DFT results

Q: What does r2SCAN+rVV10 give for Ac₄Si₂Cl₃ (P3̄m1)?
A: The states at Fermi level with spin-orbit coupling is 0.26 per eV per atom.

Q: What does HSE06 give for Lu₃Au₃Sb₄ (I4̄3d)?
A: The theoretical band gap is 1.0 eV.